DFT results

At the MACE-MPA-0 (machine-learned potential) level, Ti₂NbN₃ (Cmcm) shows a unit-cell volume (Z = 4) of 240.1 Å³ and a volume per atom of 10.00 Å³.

At the vdW-DF2 level, ZrCl4 (P2/c) shows a volume of the unit cell of 293.4 Å³, a number of atoms in the cell of 10 and a volume per atom of 29.34 Å³.

According to r2SCAN+rVV10, Na₂LiAlF₆ (R3) has a unit-cell volume (hexagonal axes, Z = 3) of 329.7 Å³ and a volume per atom of 10.99 Å³.

At the r2SCAN level, CoPt₂Rh₁₂ (I4/m) shows a unit cell volume (Z = 2) of 413.9 Å³.